Calculated properties

Q: What does DFT (LDA) give for trigonal Sc3As2S (P-3m1) (+3.6% biaxial (0001) strain at constant perpendicular cell length)?
A: The lowest q = 0 optical phonon frequency ν_opt (minus sign if imaginary) is 111.2 cm^-1.

Task: estimate the N12 result for cubic SrTiIrIn (F-43m).
Answer: lowest q = 0 optical phonon frequency ν_opt (minus sign if imaginary) 103.8 cm^-1 and birefringence (ne − no) 0.000